DFT results

WNi4 in I4/m; HSE; cell volume V (10 atoms) 113.0 Å³
tetragonal CuAlS2 in P42/m, no. 84; r²SCAN; unit cell volume (8 atoms) 188.5 Å³
tetragonal NaPd6Zn2 in P42/mnm, no. 136; r²SCAN; conventional cell volume 267.7 Å³; number of atoms in the cell 18; volume per atom 14.87 Å³
rhombohedral NaVN2 in R-3m, no. 166; r²SCAN; cell volume V (hexagonal axes, Z = 3) 121.9 Å³